Calculated properties

[r²SCAN+rVV10] NiPt5Zn4 (P4/mmm): cell volume (Z = 1) = 137.9 Å³
[r²SCAN+D3(BJ)-ATM] Cs2CuAgPo2 (P-4m2): volume of the conventional unit cell (6 atoms) = 215.0 Å³, volume per atom = 35.83 Å³
[optB88-vdW] CaIrO3-type magnesium metagermanate: cell volume = 192.0 Å³, number of formula units Z = 4
[PBEsol] PdSnTe2 (R-3m, #166): unit cell volume (hexagonal axes) = 297.1 Å³, number of formula units Z = 3, volume per atom = 24.76 Å³
[r²SCAN+rVV10] Sn4As2Se (Cmcm): unit cell volume = 743.1 Å³, number of atoms in the cell = 28
[MACE-MPA-0 (machine-learned potential)] Hf4MoIr3 (Fmmm): volume of the unit cell = 561.0 Å³, number of formula units Z = 4
[r2SCAN] NaSn (P4/mmm, #123): unit cell volume = 50.78 Å³, number of formula units Z = 1
[PBE] NbTiO4 (Cmmm, #65): unit cell volume = 136.1 Å³, number of atoms in the cell = 12
[rSCAN] face-centered cubic gold: unit cell volume = 70.17 Å³, number of atoms in the cell = 4
[PBE] Al (aluminum) (Fm-3m, #225): cell volume = 65.12 Å³, number of atoms in the cell = 4
[MACE-MPA-0 (machine-learned potential)] FeSi-type manganese monosilicide: volume of the unit cell (Z = 4) = 94.10 Å³, volume per atom = 11.76 Å³
[r2SCAN] NiSn2 (I4/mcm): cell volume V = 225.1 Å³, number of formula units Z = 4, volume per atom = 18.76 Å³